Calculations on Ca$_{2}$Au$_{3}$Al$_{4}$Si (calcium gold aluminum silicide) (P$\bar{4}$m2) with r2SCAN yield an energy above hull of 60 meV/atom, a cohesive energy of 3.94 eV/atom, a states at Fermi level of 0.40 per eV per atom, an unenhanced Sommerfeld coefficient of 9.5 mJ/(mol K²), a density of 6.79 g/cm³ and a formation energy with spin-orbit coupling of -0.619 eV/atom.